First-principles data

Task: estimate the r2SCAN + SOC result for conduction electrons in Al2Sr3Si2 (Immm) (remark: The undoped crystal's own electrons and holes change the coefficient by 10 μV/K or more up to 10²¹ per cm³ at 300 K, up to 10²¹ at 600 K and up to 10²¹ at 900 K, and the second set's often at heavier doping and lower temperature too. Those values hang on the overlap, and on giving electrons and holes the same relaxation time. r2SCAN can close a real gap. HSE06 gives these bands no gap).
Answer: Seebeck coefficient S at T = 900 K and doping concentration 1e+18 cm⁻³ -9 μV K⁻¹, Seebeck coefficient S at T = 900 K and doping concentration 1e+19 cm⁻³ -9 μV K⁻¹ and Seebeck coefficient S at T = 900 K and doping concentration 1e+21 cm⁻³ -7 μV K⁻¹

Q: What does r2SCAN + SOC give for holes in Cu2Ba2S3 (C2/m) (remark: The undoped crystal's own electrons and holes change the coefficient by 10 μV/K or more up to 10¹⁸ per cm³ at 600 K and up to 10¹⁹ at 900 K, and the second set's often at heavier doping and lower temperature too. Those values, of which some even have their sign reversed, hang on the gap, and on giving electrons and holes the same relaxation time. r2SCAN usually makes a gap too narrow. HSE06 gives these bands a gap of 1.49 eV)?
A: The Seebeck coefficient S at T = 900 K and doping concentration 1e+18 cm⁻³ is -170 μV K⁻¹, the Seebeck coefficient S at T = 900 K and doping concentration 1e+19 cm⁻³ is 368 μV K⁻¹, the Seebeck coefficient S at T = 900 K and doping concentration 1e+20 cm⁻³ is 348 μV K⁻¹ and the Seebeck coefficient S at T = 900 K and doping concentration 1e+21 cm⁻³ is 167 μV K⁻¹.

Q: What does r2SCAN + SOC give for holes in Hg2SeS (I-42d) (remark: The undoped crystal's own electrons and holes change the coefficient by 10 μV/K or more up to 10¹⁹ per cm³ at 300 K, up to 10²⁰ at 600 K and up to 10²⁰ at 900 K, and the second set's often at heavier doping and lower temperature too. Those values, of which some even have their sign reversed, hang on the gap, and on giving electrons and holes the same relaxation time. r2SCAN can close a real gap. HSE06 gives these bands a gap of 0.01 eV)?
A: The Seebeck coefficient S at T = 900 K and doping concentration 1e+18 cm⁻³ is -28 μV K⁻¹, the Seebeck coefficient S at T = 900 K and doping concentration 1e+19 cm⁻³ is -2 μV K⁻¹, the Seebeck coefficient S at T = 900 K and doping concentration 1e+20 cm⁻³ is 179 μV K⁻¹ and the Seebeck coefficient S at T = 900 K and doping concentration 1e+21 cm⁻³ is 131 μV K⁻¹.

Task: estimate the HSE06 + SOC result for electrons in BaCaTaN3 (Cmcm).
Answer: Seebeck coefficient S at T = 900 K and doping concentration 1e+18 cm⁻³ -630 μV K⁻¹, Seebeck coefficient S at T = 900 K and doping concentration 1e+19 cm⁻³ -433 μV K⁻¹, Seebeck coefficient S at T = 900 K and doping concentration 1e+20 cm⁻³ -245 μV K⁻¹ and Seebeck coefficient S at T = 900 K and doping concentration 1e+21 cm⁻³ -115 μV K⁻¹

Task: estimate the HSE06 + SOC result for electrons in La3SbO7 (Cmcm).
Answer: Seebeck coefficient S at T = 900 K and doping concentration 1e+18 cm⁻³ -574 μV K⁻¹, Seebeck coefficient S at T = 900 K and doping concentration 1e+19 cm⁻³ -377 μV K⁻¹, Seebeck coefficient S at T = 900 K and doping concentration 1e+20 cm⁻³ -190 μV K⁻¹ and Seebeck coefficient S at T = 900 K and doping concentration 1e+21 cm⁻³ -55 μV K⁻¹

Task: estimate the r2SCAN + SOC result for holes in Sr2Te3O8 (C2/c) (remark: The holes are so heavy that they may hop rather than move in bands, which the calculation assumes).
Answer: Seebeck coefficient S at T = 900 K and doping concentration 1e+18 cm⁻³ 812 μV K⁻¹, Seebeck coefficient S at T = 900 K and doping concentration 1e+19 cm⁻³ 614 μV K⁻¹, Seebeck coefficient S at T = 900 K and doping concentration 1e+20 cm⁻³ 415 μV K⁻¹ and Seebeck coefficient S at T = 900 K and doping concentration 1e+21 cm⁻³ 215 μV K⁻¹

Task: estimate the HSE06 + SOC result for holes in Li2KAs (Pmmn).
Answer: Seebeck coefficient S at T = 900 K and doping concentration 1e+18 cm⁻³ 646 μV K⁻¹, Seebeck coefficient S at T = 900 K and doping concentration 1e+19 cm⁻³ 448 μV K⁻¹, Seebeck coefficient S at T = 900 K and doping concentration 1e+20 cm⁻³ 253 μV K⁻¹ and Seebeck coefficient S at T = 900 K and doping concentration 1e+21 cm⁻³ 96 μV K⁻¹

Task: estimate the HSE06 + SOC result for holes in rubidium beryllium borate fluoride (R-3c).
Answer: Seebeck coefficient S at T = 900 K and doping concentration 1e+18 cm⁻³ 818 μV K⁻¹, Seebeck coefficient S at T = 900 K and doping concentration 1e+19 cm⁻³ 620 μV K⁻¹, Seebeck coefficient S at T = 900 K and doping concentration 1e+20 cm⁻³ 422 μV K⁻¹ and Seebeck coefficient S at T = 900 K and doping concentration 1e+21 cm⁻³ 225 μV K⁻¹